Simulation summary

| Formula | Symmetry | Functional | Elastic constant (C11) [GPa] | Elastic constant (C12) [GPa] | Elastic constant (C13) [GPa] | Elastic constant (C33) [GPa] | Elastic constant (C44) [GPa] | Elastic constant (C66) [GPa] |
|---|---|---|---|---|---|---|---|---|
| Pd₅ScAs | P4/mmm | DFT-r2SCAN | 224 | 135 | 120 | 236 | 66.9 | 74.0 |